| Compound | Space group | Functional | V/N [Å3/atom] |
|---|---|---|---|
| Zr₂Ag₃In₃ | Pmmm | DFT (r2SCAN) | 20.4 |